Simulation summary

Within r2SCAN meta-GGA, YFe2Al2C in P4/mmm is found to have an elastic modulus c11 of 259 GPa, an elastic modulus c12 of 62.9 GPa, an elastic modulus c13 of 71.8 GPa, an elastic modulus c33 of 207 GPa, an elastic modulus c44 of 95.1 GPa and an elastic modulus c66 of 89.5 GPa.
Within r2SCAN meta-GGA, Hf5N4 in R-3m (anion: N) is found to have a hydrolysis reaction energy ΔE for NH3 generation of -2.62 eV per H₂O.
Y2Pd3Ge4 in Cmce was studied in r2SCAN meta-GGA, where its yttrium 4d density of states at the Fermi energy per eV per yttrium atom equals 0.58, its palladium 4d density of states at the Fermi energy per eV per palladium atom equals 0.29, its germanium 4s density of states at the Fermi energy per eV per germanium atom equals 0.046 and its germanium 4p density of states at the Fermi energy per eV per germanium atom equals 0.34.
the tungsten manganese gallium carbide WMnGaC in #187 was studied in PET-OMat-S (machine-learned potential) (remark: without LO-TO splitting), where its highest phonon wavenumber at q = 0 (without LO–TO splitting) equals 631 cm⁻¹.
Within r2SCAN meta-GGA, C2H4N2S2 in #14 is found to have an average electron effective mass of 1.26 mₑ.
the Sc-Zr-Ru compound Sc2ZrRu in #44 was studied in r2SCAN meta-GGA, where its worst-axis ρ0λ equals 18.2 ×10⁻¹⁶ Ω m².
Within HSE06 hybrid DFT, Ga2ZnSiAs4 in #121 is found to have a calculated Eg^dir of 1.615 eV.
Ga2AgAsSe2 in #119 was studied in HSE06 hybrid DFT, where its calculated lowest direct bandgap equals 0.92 eV.
the titanium vanadium aluminum carbide Ti2V4Al3C3 in #15 was studied in r2SCAN meta-GGA, where its elastic modulus c44 equals 142 GPa, its elastic modulus c55 equals 142 GPa, its elastic modulus c66 equals 121 GPa, its elastic modulus c15 equals 0.5 GPa, its elastic modulus c25 equals 0.5 GPa and its elastic modulus c35 equals 0.3 GPa.
the yttrium nickel rhodium silicide YNiRh2Si2 in #74 was studied in r2SCAN meta-GGA, where its unscreened Drude plasma frequency ħω_p equals 3.00 eV, its smallest principal Drude plasma energy ħω_p equals 2.81 eV, its first (lowest) plasmon energy equals 18.81 eV, its plasmonic quality factor −ε1/ε2 at 633 nm equals 0.03, its solar absorptance αs (opaque) equals 49 % and its daylight transmission at 10 nm thickness equals 27 %.
Within r2SCAN+rVV10, InTeBr in #14 (remark: without LO-TO splitting) is found to have a highest phonon wavenumber at q = 0 (without LO–TO splitting) of 213 cm⁻¹.
Within r2SCAN with HSE06 band edges, interstitial N (N_i) in yttrium scandium nitride Y2ScN3 in #164 is found to have a ZPL position for electron capture by a center of charge +2 of 0.60 eV and a Franck-Condon shift dFC for capture of an electron by a center of charge +2 of 0.38 eV.
Sb replacing Ge (Sb_Ge) in Na8GeAs4 in #227 was studied in r2SCAN with HSE06 band edges (remark: further charges may be stable), where its number of unpaired electrons in the +1 charge state equals 0.00 and its number of unpaired electrons in the 0 charge state equals 1.
Within r2SCAN meta-GGA, the yttrium rhodium germanide Y3Rh2Ge3 in #63 is found to have a shortest Rh–Ge bond length of 2.47 Å and a shortest Y–Ge bond length of 3.00 Å.
Within r2SCAN+rVV10, PuH2Cl in #166 is found to have a main component Vzz of the EFG tensor at Cl of 0.82 ×10²¹ V/m², a ηQ(Cl) of 0.00, an absolute value of eQV_zz/h at the chlorine nucleus of 1.61 MHz and a highest NQR transition frequency for Cl of 0.806 MHz.
Within r2SCAN with HSE06 band edges, As vacancy in Ga8SbAs7 in F-43m (site 24g at 0.0 0.25 0.25, in the growth that favours it most) (remark: further charges may be stable) is found to have a formation energy (EF = Eg/2) of 2.24 eV.